Task: estimate the MACE-MPA-0 (machine-learned potential) result for Ba3La4O9 (R3).
Answer: average volume per atom 20 Å³/atom

Q: What does r²SCAN+rVV10 give for K3Dy2TmSe6 (C2/m)?
A: The energy separation ΔE to the next valence band is 0.00 eV.

Task: estimate the r²SCAN+rVV10 result for Ba2SiSe4 (P21/m).
Answer: ⟨V_Bader⟩(Ba) 27.6 Å^3, ⟨V_Bader⟩(Si) 7.9 Å^3 and ⟨V_Bader⟩(Se) 36.7 Å^3

Task: estimate the r2SCAN result for a TiN/ZnTe(110) Schottky junction.
Answer: interfacial energy σ 1.66 J/m²